| formula | symmetry | functional | mixing energy relative to LiCl and LiBr in the Fm-3m structure [meV per atom] |
|---|---|---|---|
| BrClLi2 | No. 123 | DFT (PBE) | 14.72 |